Simulation summary

melt-quenched amorphous As7Se60S33 by r2SCAN+rVV10 (remark: a learned potential made the glass; this method failed its lab check; its conductivities tend to be low) → Allen-Feldman thermal conductivity (100 K) 0.113 W/(m K), Allen-Feldman thermal conductivity (150 K) 0.118 W/(m K), Allen-Feldman thermal conductivity (200 K) 0.120 W/(m K), Allen-Feldman thermal conductivity (250 K) 0.121 W/(m K), Allen-Feldman thermal conductivity (400 K) 0.122 W/(m K), Allen-Feldman thermal conductivity (500 K) 0.122 W/(m K)